Simulation summary

Task: estimate the TPSS result for tetragonal LiYO2 (space group I4_1/amd).
Answer: unit cell volume (16 atoms) 203.8 Å³

Q: What does PET-OMat-S (machine-learned potential) give for tripotassium vanadate (K3VO4) (space group I-42m)?
A: The unit cell volume is 336.2 Å³ and the number of atoms in the cell is 16.

Q: What does r2SCAN give for CoPt2Cu (space group P4/mmm)?
A: The unit cell volume is 53.68 Å³ and the number of formula units Z is 1.

Q: What does r2SCAN+rVV10 give for Rb3TaTe5 (space group P-62m)?
A: The unit cell volume (18 atoms) is 649.4 Å³.